Computed values

Formula, Symmetry, System, Functional, Result
AlNb3N2, P6_3/mmc, -, r2SCAN+SOC, density of states within about 0.4 eV of the Fermi level 0.573 states/eV per atom
Pd5VTe, P4/mmm, +0.75% [001] uniaxial strain, r²SCAN, density of states within about 0.4 eV of the Fermi level 0.723 states/eV per atom; largest spin moment on one atom 1.892 μB
PdIrTi6, Pm-3, "Cu(Ir) center, 1-in-4 replacement", SG4, density of states within about 0.4 eV of the Fermi level 1.323 states/eV per atom
Pd5In2Ge, Pbam, "Zn substituting for In, 1 in 8", r²SCAN, density of states within about 0.4 eV of the Fermi level 0.353 states/eV per atom
ZnNi6Ta, P4/mmm, "neutral V(Ni) center (next to 8 Ni, 2 Ta and 2 Zn), 32 atoms per supercell", GGA-PBEsol, density of states within about 0.4 eV of the Fermi level 0.850 states/eV per atom
AlNi4Hf2Mg, P-31m, -, GGA-PBEsol, density of states within about 0.4 eV of the Fermi level 0.644 states/eV per atom; energy relative to the P-3m1 order -1.712 meV/atom
Ga2In3Ba3, P6_3/mmc, "neutral V(Ba) center (18-fold site), 32 atoms per supercell", MS1, density of states within about 0.4 eV of the Fermi level 0.543 states/eV per atom
Ti2Rh2Co3Ni, Fmmm, -, r²SCAN, density of states within about 0.4 eV of the Fermi level 1.013 states/eV per atom; highest zone-centre vibration of the computed cell 291.4 cm⁻¹; energy of mixing from TiRhCo2 and TiRhNi2 in the P4/mmm structure 7.183 meV/atom